Simulation summary

1. orthorhombic chromium niobate in Cmmm, No. 65: revPBE (remark: other calculations of this phase find no net moment) magnetic moment per formula unit 3.00 μB
2. rhombohedral MgP2PbS6 in R3, No. 146: r²SCAN+rVV10 magnetic moment per formula unit 0.00 μB
3. tetragonal CoGa2MnPt2Ti2 in P-4m2, No. 115: r2SCAN magnetic moment per formula unit 1.25 μB
4. tetragonal AgBiOSe in P4/nmm, No. 129: vdW-DF-cx magnetic moment per formula unit 0.00 μB